Simulation summary

With r2SCAN, we obtain for the (10-10) surface of SrAl2Si2 (P-3m1) (ending in half a plane of Sr over AlSi) a tensile surface stress averaged over directions of 0.2 N/m.
Calculations on a (001)-oriented monoclinic In2SnSe4 surface (C2/m, #12) (top layer half a plane of SnSe2, then In) with r2SCAN+rVV10 yield a tensile surface stress averaged over directions of 0.6 N/m.